DFT results

According to r2SCAN meta-GGA, LiCa2Pt4Si3 (lithium calcium platinum silicide) (P-4m2) has an interband ε2 (3 eV) of 8.2 and an interband ε2 (5 eV) of 6.4.

According to r²SCAN+rVV10, Ca4SbAs2 (I-42d) has an interband ε2 (3 eV) of 12 and an interband ε2 (5 eV) of 9.5.

At the r2SCAN meta-GGA level, Y4AlSn3 intermetallic (Pmm2) shows an interband ε2 (3 eV) of 12 and an interband ε2 (5 eV) of 10.

At the r2SCAN meta-GGA level, V6IrAl (Amm2) shows an interband ε2 (0.5 eV) of 77, an interband ε2 (0.75 eV) of 73, an interband ε2 (1 eV) of 70, an interband ε2 (1.25 eV) of 61, an interband ε2 (1.5 eV) of 46 and an interband ε2 (2 eV) of 29.

At the r2SCAN meta-GGA level, SrYIn2 intermetallic (P4/mmm) shows an interband ε2 (0.5 eV) of 32, an interband ε2 (0.75 eV) of 28, an interband ε2 (1 eV) of 21, an interband ε2 (1.25 eV) of 20, an interband ε2 (1.5 eV) of 21 and an interband ε2 (2 eV) of 24.

At the r²SCAN+rVV10 level, VOSe (P3m1) shows an interband ε2 (3 eV) of 7.4 and an interband ε2 (5 eV) of 9.0.

At the r2SCAN meta-GGA level, Ti5Ni3 intermetallic (I4/mcm) shows an interband ε2 (0.5 eV) of 114, an interband ε2 (0.75 eV) of 65, an interband ε2 (1 eV) of 55, an interband ε2 (1.25 eV) of 38, an interband ε2 (1.5 eV) of 24 and an interband ε2 (2 eV) of 22.

According to r2SCAN meta-GGA, YbFe6Ge6 (ytterbium iron germanide) (P6/mmm) has an interband ε2 (3 eV) of 17 and an interband ε2 (5 eV) of 12.

At the r2SCAN meta-GGA level, Zr3CuO (zirconium copper oxide) (Cmcm) shows an interband ε2 (3 eV) of 11 and an interband ε2 (5 eV) of 8.1.

At the r²SCAN+rVV10 level, LaY6Se8 (lanthanum yttrium selenide) (Fm-3m) shows an interband ε2 (0.5 eV) of 22, an interband ε2 (0.75 eV) of 7.6, an interband ε2 (1 eV) of 3.0, an interband ε2 (1.25 eV) of 1.7, an interband ε2 (1.5 eV) of 1.1 and an interband ε2 (2 eV) of 1.4.

At the r2SCAN meta-GGA level, La3Mg2Ag3In intermetallic (Amm2) shows an interband ε2 (0.5 eV) of 75, an interband ε2 (0.75 eV) of 48, an interband ε2 (1 eV) of 36, an interband ε2 (1.25 eV) of 27, an interband ε2 (1.5 eV) of 24 and an interband ε2 (2 eV) of 18.

At the r2SCAN meta-GGA level, Hf2ZrIr3 (Cmmm) shows an interband ε2 (3 eV) of 13 and an interband ε2 (5 eV) of 14.

According to r2SCAN meta-GGA, CaLaAg4 intermetallic (Imm2) has an interband ε2 (0.5 eV) of 84, an interband ε2 (0.75 eV) of 44, an interband ε2 (1 eV) of 34, an interband ε2 (1.25 eV) of 27, an interband ε2 (1.5 eV) of 19 and an interband ε2 (2 eV) of 10.

According to r2SCAN meta-GGA, Y3CSb (P4/mbm) has an interband ε2 (0.5 eV) of 18, an interband ε2 (0.75 eV) of 17, an interband ε2 (1 eV) of 29, an interband ε2 (1.25 eV) of 21, an interband ε2 (1.5 eV) of 15 and an interband ε2 (2 eV) of 8.8.

According to r2SCAN meta-GGA, Pd3AuSn intermetallic (Cmcm) has an interband ε2 (3 eV) of 11 and an interband ε2 (5 eV) of 6.1.

According to r2SCAN meta-GGA, SrAlF6 (strontium aluminum fluoride) (Fm-3m) has an interband ε2 (0.5 eV) of 4.8, an interband ε2 (0.75 eV) of 4.0, an interband ε2 (1 eV) of 0.09, an interband ε2 (1.25 eV) of 0.00, an interband ε2 (1.5 eV) of 0.02 and an interband ε2 (2 eV) of 0.01.

At the r2SCAN meta-GGA level, Mg3In8 intermetallic (C2/m) shows an interband ε2 (0.5 eV) of 166, an interband ε2 (0.75 eV) of 114, an interband ε2 (1 eV) of 94, an interband ε2 (1.25 eV) of 62, an interband ε2 (1.5 eV) of 35 and an interband ε2 (2 eV) of 15.

According to r2SCAN meta-GGA, Y6PdZn5 (Immm) has an interband ε2 (3 eV) of 11 and an interband ε2 (5 eV) of 5.9.

According to r2SCAN meta-GGA, Pt2AuAl intermetallic (P4/mmm) has an interband ε2 (0.5 eV) of 4.7, an interband ε2 (0.75 eV) of 16, an interband ε2 (1 eV) of 28, an interband ε2 (1.25 eV) of 47, an interband ε2 (1.5 eV) of 49 and an interband ε2 (2 eV) of 35.

According to r2SCAN meta-GGA, Mg7Pd2In2 intermetallic (Immm) has an interband ε2 (0.5 eV) of 61, an interband ε2 (0.75 eV) of 51, an interband ε2 (1 eV) of 32, an interband ε2 (1.25 eV) of 25, an interband ε2 (1.5 eV) of 21 and an interband ε2 (2 eV) of 24.

At the r2SCAN meta-GGA level, Mn6Ni16P7 (manganese nickel phosphide) (Fm-3m) shows an interband ε2 (3 eV) of 14 and an interband ε2 (5 eV) of 7.4.

At the r2SCAN meta-GGA level, HfTiNi4Al2 intermetallic (P4/mmm) shows an interband ε2 (0.5 eV) of 45, an interband ε2 (0.75 eV) of 49, an interband ε2 (1 eV) of 26, an interband ε2 (1.25 eV) of 13, an interband ε2 (1.5 eV) of 9.6 and an interband ε2 (2 eV) of 12.

At the r2SCAN meta-GGA level, LuPdGa2 intermetallic (Cmcm) shows an interband ε2 (3 eV) of 11 and an interband ε2 (5 eV) of 9.7.

According to r²SCAN+rVV10, Sr2BiAs2 (strontium bismuth arsenide) (P4/mbm) has an interband ε2 (3 eV) of 6.7 and an interband ε2 (5 eV) of 8.3.

At the r2SCAN meta-GGA level, Ti2Ni2Ga intermetallic (P42/mnm) shows an interband ε2 (0.5 eV) of 54, an interband ε2 (0.75 eV) of 45, an interband ε2 (1 eV) of 41, an interband ε2 (1.25 eV) of 36, an interband ε2 (1.5 eV) of 31 and an interband ε2 (2 eV) of 30.

At the r2SCAN meta-GGA level, VAsP (C2/m) shows an interband ε2 (0.5 eV) of 22, an interband ε2 (0.75 eV) of 18, an interband ε2 (1 eV) of 17, an interband ε2 (1.25 eV) of 16, an interband ε2 (1.5 eV) of 17 and an interband ε2 (2 eV) of 17.

According to r2SCAN meta-GGA, Sc3Mg3Pt2Au (P-62m) has an interband ε2 (3 eV) of 8.4 and an interband ε2 (5 eV) of 5.1.

At the r2SCAN meta-GGA level, Ni3VS4 (nickel vanadium sulfide) (P-43m) shows an interband ε2 (3 eV) of 10 and an interband ε2 (5 eV) of 1.7.

According to r2SCAN meta-GGA, ZrCuSi2 (zirconium copper silicide) (I4/mmm) has an interband ε2 (0.5 eV) of 40, an interband ε2 (0.75 eV) of 24, an interband ε2 (1 eV) of 25, an interband ε2 (1.25 eV) of 27, an interband ε2 (1.5 eV) of 31 and an interband ε2 (2 eV) of 23.

At the r2SCAN meta-GGA level, Mg3Ir3Ga2B (magnesium iridium gallium boride) (P-62m) shows an interband ε2 (3 eV) of 15 and an interband ε2 (5 eV) of 8.9.

At the r2SCAN meta-GGA level, LaPdCu2 (Cmcm) shows an interband ε2 (3 eV) of 12 and an interband ε2 (5 eV) of 7.3.

According to r2SCAN meta-GGA, LaNiZn2Ga intermetallic (Imm2) has an interband ε2 (3 eV) of 9.2 and an interband ε2 (5 eV) of 6.9.